At the HSE06 hybrid DFT level, RbTi5Se8 (space group C2/m) shows a sizes of the largest moments within atomic spheres (Ti) of 0.81 μB.
According to HSE06 hybrid DFT, Cu2O2F (space group I4/mmm) has a sizes of the largest moments within atomic spheres (Cu) of 0.91 μB and a sizes of the largest moments within atomic spheres (F) of 0.20 μB.
At the HSE06 hybrid DFT level, Sc4GeC2 (space group Cmcm) shows a sizes of the largest moments within atomic spheres (Sc) of 0.13 μB.
At the HSE06 hybrid DFT level, Li3V2O2(PO4)2 (space group P-1) shows a sizes of the largest moments within atomic spheres (V) of 1.49 μB.